Computed values

When monoclinic Ca2Ni3O8 [C2/m, #12] is calculated with r2SCAN+U, the electron effective mass me* along the b direction is 1.0 m₀, the effective electron mass at 2° to the a direction is 2.3 m₀ and the electron effective mass at 2° from the normal to the ab plane is 14 m₀.
We ran r2SCAN+rVV10 on orthorhombic CsAu2PS4 [I222, #23] and found that its electron mass parallel to the a-axis is 0.62 m₀, its electron effective mass me* along the c direction is 0.65 m₀ and its electron effective mass me* along the b direction is 0.68 m₀.
When CaYAuTe3 [Cmcm] is calculated with r2SCAN+rVV10, the electron mass parallel to the a-axis is 0.33 m₀, the electron effective mass me* along the b direction is 1.3 m₀ and the electron effective mass me* along the c direction is 1.7 m₀.
When monoclinic MgV2O4 [C2/c, #15] is calculated with r2SCAN+U, the effective electron mass at 13° to the a direction is 7.8 m₀, the electron effective mass me* along the b direction is 10 m₀ and the electron effective mass at 13° from the normal to the ab plane is 38 m₀.
We ran r2SCAN+rVV10 on monoclinic C12H18N4O6 [P21/c, #14] and found that its electron effective mass at 2° from the normal to the ab plane is 6.0 m₀, its electron effective mass me* along the b direction is 6.5 m₀ and its effective electron mass at 2° to the a direction is 17 m₀.
We ran r2SCAN+rVV10 on tetragonal K5CoO2S [P4/mmm, #123] and found that its mn* parallel to the (001) plane is 0.77 m₀ and its electron effective mass me* along the c direction is 1.7 m₀.
We ran r2SCAN on monoclinic K4OsO5 [C2, #5] and found that its electron effective mass me* along the b direction is 5.9 m₀.
When tetragonal Ra2InO3Br [P4/nmm, #129] is calculated with r2SCAN, the mn* parallel to the (001) plane is 0.28 m₀ and the electron effective mass me* along the c direction is 0.47 m₀.
We ran r2SCAN+rVV10 on PbSe [Cmcm] and found that its electron effective mass me* along the b direction is 0.11 m₀, its electron mass parallel to the a-axis is 0.43 m₀ and its electron effective mass me* along the c direction is 0.43 m₀. When PbSe (Fm-3m) is measured, the electron mass is 0.07 m_e (300 K).
When monoclinic Cs3CeBi2Se6 [C2/m, #12] is calculated with r2SCAN+rVV10, the effective electron mass at 5° to the a direction is 0.51 m₀, the electron effective mass me* along the b direction is 0.62 m₀ and the electron effective mass at 5° from the normal to the ab plane is 5.7 m₀.
We ran r2SCAN+U+rVV10 on monoclinic MnGe2Br6 [C2/m, #12] and found that its electron effective mass me* along the b direction is 0.30 m₀, its electron effective mass me* at 21° to [101] is 0.43 m₀ and its electron effective mass me* at 4° to [10−1] is 2.4 m₀.
When FeNF2 [C2/m] is calculated with r2SCAN+U+rVV10, the electron effective mass me* along the c direction is 7.7 m₀ and the electron effective mass me* along the b direction is 11 m₀.